triclinic Sb$_{6}$O$_{11}$ (P1, no. 1) by r²SCAN+D3 → calculated density 6.36 g/cm3, formation energy with respect to competing phases 75 meV per atom
MnS2 (R-3m) by r²SCAN+rVV10 (remark: the magnetic order is undecided) → largest site-resolved magnetic moment 3.00 Bohr magnetons, μ$_{0M}$ 0.58 T, energy of the lowest non-ferromagnetic order relative to the ferromagnetic state 0.3 meV per magnetic atom [measured: MnS2 (Pa-3): ordered moment = 5 μB (for Mn, 4.2 K)]
cubic ScPd$_{2}$Ga (Fm$\bar{3}$m, no. 225) by AM05 → electronic density of states near the Fermi level (within about 0.2 eV) 0.486 states/eV per atom, Fermi velocity averaged over the Fermi surface 6.251 10⁵ m/s
monoclinic RbCd$_{3}$V$_{3}$O$_{11}$ (P2$_{1}$/c, no. 14) by r2SCAN meta-GGA → calculated density 4.87 g/cm3, formation energy with respect to competing phases -6 meV per atom, cohesive energy 4.93 eV/atom